* CH3NH3AsO2·H2O (P21), (101) surface, ending in half a plane of H over 2 H, N (out of HN) and C, from the bulk band edges: r²SCAN+rVV10 surface electron affinity χ 0.48 eV
* HgZn$_2$S$_3$ (P3m1), (11$\bar{2}$0) surface plane, thickness t = 9.7 Å: r²SCAN surface electron affinity χ 4.20 eV
* YbHCl (P4/nmm), (001) surface plane, Cl-terminated, with Yb beneath, from the bulk band edges: r²SCAN surface electron affinity χ 2.58 eV
* hexagonal CdSe, (10$\bar{1}$0) surface plane, thickness t = 14.9 Å: r²SCAN surface electron affinity χ 4.52 eV; vs experimental value: CdSe (wurtzite, P63mc): surface electron affinity = 4.95 eV (300 K)
* CdZn$_4$Se$_2$Te$_3$ (R3m), (11$\bar{2}$0) surface plane, thickness t = 6.3 Å: r²SCAN surface electron affinity χ 3.50 eV
* MgBeSi2P4 (I-4), (100) surface, ending in 2 P over MgBeSi2, from the bulk band edges: r²SCAN surface electron affinity χ 4.00 eV
* GaAlBAs$_3$ (Imm2), (100) surface plane, thickness t = 7.5 Å: HISS surface electron affinity χ 4.29 eV
* Gd$_2$Si$_2$O$_7$ (P2$_1$/c), (010) surface plane, thickness t = 5.5 Å: PBEsol surface electron affinity χ 3.30 eV